DFT results

According to r2SCAN+rVV10 with HSE06 band edges, MoO₃(100) (Pnma)/KGa₃(112) (I-4m2) has a ΔE_v (MoO₃ relative to KGa₃) of -2.88 eV and a ΔE_c (MoO₃ relative to KGa₃) of -0.199 eV.
According to r2SCAN+rVV10 with HSE06 band edges, CaF₂(110) (Fm-3m)/Y₆WO₁₂(01-12) (R-3) has a ΔE_v (CaF₂ relative to Y₆WO₁₂) of -2.79 eV and a ΔE_c (CaF₂ relative to Y₆WO₁₂) of 2.29 eV.
At the r2SCAN+rVV10 with HSE06 band edges level, P-3m1 CaMg2N2(0001) on F-43m BN(110) shows a ΔE_v (CaMg₂N₂ relative to BN) of 2.58 eV and a ΔE_c (CaMg₂N₂ relative to BN) of 0.09 eV.
At the r2SCAN+rVV10 with HSE06 band edges level, BiAlO₃(11-20) (R3c)/KBr(110) (Fm-3m) shows a ΔE_v (BiAlO₃ relative to KBr) of 0.0343 eV and a ΔE_c (BiAlO₃ relative to KBr) of -1.80 eV.
According to r2SCAN+rVV10 with HSE06 band edges, F-43m GaP(110) on F-43m ZnS(110) has a ΔE_v (GaP relative to ZnS) of 1.13 eV and a ΔE_c (GaP relative to ZnS) of -0.06 eV. Experimentally, the interface of ZnS with GaP has a valence band offset of 0.83 eV (GaP's edge is the higher).
At the r2SCAN+rVV10 with HSE06 band edges level, ScAuSn(110) (F-43m)/ZnSe(110) (F-43m) shows a ΔE_v (ScAuSn relative to ZnSe) of 1.81 eV and a ΔE_c (ScAuSn relative to ZnSe) of -0.376 eV.
At the r2SCAN+rVV10 with dielectric-dependent hybrid r2SCAN band edges level, ZnTe(100) (F-43m)/InP(100) (F-43m), fit 2 shows a ΔE_v (ZnTe relative to InP) of 0.53 eV.
According to r2SCAN+rVV10 with HSE06 band edges, F-43m GaAs(111)B on F-43m AlAs(111)A, fit 3 (remark: not checked against measurements) has a ΔE_v (GaAs relative to AlAs) of 0.68 eV. Experimentally, the interface of GaAs with AlAs has a valence band offset of 0.45 eV (in size, film, (100) face, grown by MBE).
At the r2SCAN+rVV10 with HSE06 band edges level, GaBO₃(10-11) (R-3c)/Ba₂ZnAs₂(010) (Ibam) shows a ΔE_v (GaBO₃ relative to Ba₂ZnAs₂) of -4.11 eV and a ΔE_c (GaBO₃ relative to Ba₂ZnAs₂) of 1.08 eV.
At the r2SCAN+rVV10 with HSE06 band edges level, HgCdTe₂(001) (P-4m2) [zincblende (100)]/RuSb₂(101) (Pnnm) shows a ΔE_v (HgCdTe₂ relative to RuSb₂) of -0.36 eV and a ΔE_c (HgCdTe₂ relative to RuSb₂) of -0.45 eV.
According to r2SCAN+rVV10 with HSE06 band edges, Li₃P(10-10) (P6₃/mmc)/Ag₂ZnSnS₄(110) (I-42m) has a ΔE_v (Li₃P relative to Ag₂ZnSnS₄) of 1.15 eV and a ΔE_c (Li₃P relative to Ag₂ZnSnS₄) of 1.11 eV.
According to r2SCAN+rVV10 with HSE06 band edges, F-43m ZnS(110) on Pnma LaFeO3(001), fit 2 has a ΔE_v (ZnS relative to LaFeO₃) of 1.10 eV and a ΔE_c (ZnS relative to LaFeO₃) of 0.846 eV.
At the r2SCAN+rVV10 with HSE06 band edges level, R-3m KNdTe2(0001) on F-43m GaAs(111)B, fit 2 (remark: 4f levels left out) shows a ΔE_v (KNdTe₂ relative to GaAs) of -0.425 eV and a ΔE_c (KNdTe₂ relative to GaAs) of -0.142 eV.
At the r2SCAN+rVV10 with HSE06 band edges level, CuScS₂(11-20) (P3m1)/BAs(111)B (F-43m) shows a ΔE_v (CuScS₂ relative to BAs) of -0.465 eV and a ΔE_c (CuScS₂ relative to BAs) of -0.371 eV.
According to r2SCAN+rVV10 with HSE06 band edges, P21/c Bi2O3(11-1) on P42/nmc ZrO2(101) has a ΔE_v (Bi₂O₃ relative to ZrO₂) of 1.46 eV.
At the r2SCAN+rVV10 with HSE06 band edges level, CaMg₂Sb₂(10-11) (P-3m1)/Al₂O₃(0001) (R-3c), fit 2 shows a ΔE_v (CaMg₂Sb₂ relative to Al₂O₃) of 4.06 eV and a ΔE_c (CaMg₂Sb₂ relative to Al₂O₃) of -2.96 eV.
According to r2SCAN+rVV10 with HSE06 band edges, Ba₂ZnN₂(001) (I4/mmm)/Cu₂ZnSiTe₄(001) (I-42m) has a ΔE_v (Ba₂ZnN₂ relative to Cu₂ZnSiTe₄) of 0.533 eV and a ΔE_c (Ba₂ZnN₂ relative to Cu₂ZnSiTe₄) of 0.838 eV.
According to HSE, ZnSe(110) (F-43m)/CuAlSe₂(110) (I-42d) has a ΔE_v (ZnSe relative to CuAlSe₂) of -0.57 eV.
At the r2SCAN+rVV10 with HSE06 band edges level, KHoS₂(10-14) (R-3m)/AgAlO₂(10-10) (P6₃/mmc) (remark: 4f levels left out) shows a ΔE_v (KHoS₂ relative to AgAlO₂) of 0.51 eV and a ΔE_c (KHoS₂ relative to AgAlO₂) of 0.81 eV.
According to r2SCAN+rVV10 with HSE06 band edges, BaSe₃(100) (P-42₁m)/SrCl₂(111) (Fm-3m) has a ΔE_v (BaSe₃ relative to SrCl₂) of 2.29 eV and a ΔE_c (BaSe₃ relative to SrCl₂) of -2.50 eV.
At the r2SCAN+rVV10 with HSE06 band edges level, ZnAl₂Se₄(100) (I-4)/SiO₂(001) (P4₁2₁2) shows a ΔE_v (ZnAl₂Se₄ relative to SiO₂) of 3.39 eV and a ΔE_c (ZnAl₂Se₄ relative to SiO₂) of -0.938 eV.
According to r2SCAN+rVV10 with HSE06 band edges, Si(110) (Fd-3m)/Bi₂In₄S₉(100) (P2₁/m) has a ΔE_v (Si relative to Bi₂In₄S₉) of 2.01 eV.
According to r2SCAN+rVV10 with HSE06 band edges, Ba₅Sb₄(001) (Cmce)/BaSe(100) (Fm-3m), fit 2 has a ΔE_v (Ba₅Sb₄ relative to BaSe) of 1.59 eV and a ΔE_c (Ba₅Sb₄ relative to BaSe) of -0.359 eV.
According to HSE, AlP(111)B (F-43m)/AlAs(111)A (F-43m), fit 3 (remark: not checked against measurements) has a ΔE_v (AlP relative to AlAs) of -0.68 eV and a ΔE_c (AlP relative to AlAs) of -0.40 eV.